Simulation summary

monoclinic In₂HgLi₂S₅ [Cm, No. 8] was studied in r²SCAN, where its total spin moment equals 0.00 μB/formula unit.
Within r²SCAN, rhombohedral Fe₇W₆ [R-3m, No. 166] (remark: other calculations of this phase find no net moment) is found to have a total spin moment per formula unit of 14.91 μB.
Within OFR2, NpSn3 [Pm-3m] is found to have a total magnetic moment per formula unit of 0.00 μB.
rhombohedral BaB₂O₄ [R3c, No. 161] was studied in HSE06, where its total spin moment per formula unit equals 0.00 μB.
Within r²SCAN, TiFeSb [P63mc] is found to have a net moment of 0.00 μB/formula unit.
Mg11Ni4Cd9 [Cmmm] was studied in r²SCAN, where its net magnetic moment equals 0.00 μB/formula unit.
MgBeSiO4 [I-4] was studied in PBE, where its net moment per formula unit equals 0.00 μB.
monoclinic AlLaN₂ [P2₁/c, No. 14] was studied in r²SCAN, where its total magnetic moment equals 0.00 μB per formula unit.
Within HSEsol, orthorhombic Ga₂MnSbO₈ [Cmmm, No. 65] is found to have a total magnetic moment of 2.00 μB/formula unit.
rhombohedral Y₂GeBr₂ [R-3m, No. 166] was studied in r2SCAN+rVV10, where its magnetic moment per formula unit equals 0.00 μB.
tetragonal Th₃GeO₈ [I-42m, No. 121] was studied in r²SCAN, where its total magnetic moment per formula unit equals 0.00 μB.
Within r²SCAN, tetragonal PdRb₂Si₅S₁₂ [P4/n, No. 85] is found to have a magnetic moment of 0.00 μB/formula unit.